Computed values

| Formula | Symmetry | Method | Atomic volume [Å³ per atom] |
|---|---|---|---|
| CuLuB4 | Cmmm | r²SCAN | 9.6 |
| AcTeSe | Immm | r2SCAN+rVV10 | 34.1 |